Q: What does DFT (PBEsol) give for chalcopyrite GaAlAs2 (I-42d)?
A: The volume is 23 Å³/atom.

Task: estimate the PET-OMAD-S (machine-learned potential) result for tetragonal Cd2TeS (P-4m2, No. 115).
Answer: transverse speed of sound in a polycrystal 1.628 km/s and elastic Debye temperature 177.2 K

Task: estimate the HSEsol result for monoclinic CuPS (Cc, No. 9).
Answer: calculated least direct gap 2.04 eV and density 4.15 g/cm³

Q: What does mBJ give for monoclinic GaAl3S6 (Cm, No. 8)?
A: The calculated smallest direct gap is 2.709 eV.

Task: estimate the GW (G0W0 from PBE) result for cubic HfPtSi (F-43m, No. 216) (biaxial ε_∥ = +1.5%, (111) plane).
Answer: calculated band gap 1.5 eV

Q: What does DFT (PBE) give for rock-salt CsF (Fm-3m) (at 1 GPa)?
A: The bulk modulus is 26 GPa.
In the lab, CsF (NaCl structure, Fm-3m) at ambient pressure shows a bulk modulus of 23.5 GPa (298 K, adiabatic).

Task: estimate the GFN1-xTB (tight binding) result for tetragonal B2NP (I-42d, No. 122) (biaxial ε_∥ = +1%, (110) plane).
Answer: electron effective mass 0.70 m_e

Q: What does r2SCAN+rVV10 give for monoclinic (H3O)H2OF (P21/m, No. 11)?
A: The volume is 7 Å³/atom.

Q: What does DFT (PBEsol) give for rutile ZnF2 (P42/mnm, No. 136)?
A: The lattice constant a is 4.711 Å, the lattice constant c is 3.133 Å, the density is 4.938 g/cm³ and the mean distance to the nearest neighbour is 2.023 Å.
As measured, it has a = 4.715, c = 3.131 Å and a density of 4.96 g/cm³ (rutile, X-ray).

Q: What does DFT (PBEsol) give for rhombohedral InMnF3 (R3m, No. 160)?
A: The formation energy is -1.9 eV/atom.

Q: What does DFT (PBE) give for cubic HfIn3N4 (Pm-3m, No. 221)?
A: The volume is 13 Å³/atom.

Q: What does MACE-MPA-0+D3(BJ) (machine-learned potential) give for a two-dimensional structure of monoclinic BiSb3Te6 (Pm, No. 6) (layer count 2)?
A: The cleavage energy is 0.5 J/m2.

Task: estimate the r2SCAN+U result for scheelite-type ErCrO4 (remark: 4f moments left out; the magnetic order is undecided).
Answer: largest atomic moment 0.80 μB, magnetisation 0.00 T and lead of parallel spins over the best other order -1 meV per magnetic atom

Task: estimate the DFT (PBEsol) result for orthorhombic TaW2Nb (Pmmm, No. 47) (using the TaW2Mo cell parameters).
Answer: calculated band gap 0.0 eV

Task: estimate the r2SCAN+rVV10 result for TiMnNiSb (P4/nmm).
Answer: formation energy -0.3 eV/atom

Task: estimate the DFT (r2SCAN) result for monoclinic Ca2Pd2Ga (C2/c, No. 15).
Answer: formation energy -0.8 eV/atom

Q: What does DFT (PBE) give for the (10-10) surface of Hf2S (P63/mmc) (8.7 Å film)?
A: The work function is 3.4 eV.

Task: estimate the GW (G0W0 from r2SCAN) result for Na8Cd3S7 (Imm2) (start: r²SCAN).
Answer: calculated band gap 3.6 eV

Task: estimate the DFT (PBE) result for rhombohedral Sr2ScRuO6 (R-3, No. 148) (using the Sr2LaRuO6 cell parameters).
Answer: magnetic moment 0.3 μB/atom

Task: estimate the HSEsol result for orthorhombic KAuTe (Cmcm, No. 63).
Answer: formation energy -0.7 eV/atom

Task: estimate the DFT (r2SCAN) result for triclinic KTlTe3 (P1, No. 1).
Answer: calculated least direct gap 0.94 eV

Task: estimate the DFT (PBEsol) result for T2-MgAl2C2 (P-3m1, No. 164) (ε_[11-20] = -3%, uniaxial) (remark: without LO-TO splitting).
Answer: highest zone-center phonon 678 cm-1

Task: estimate the DFT (r2SCAN) result for ZrNb2 (Fd-3m).
Answer: density 7.61 g/cm³, energy above competing phases 57 meV/atom, cohesive energy 6.13 eV/atom and states at Fermi level 1.82 per eV per atom

Q: What does DFT (r2SCAN) give for RbScMo2O8 (P-3m1)?
A: The hole self-trapping energy is 0.68 eV and the depth of the self-trapped hole's level is 1.79 eV.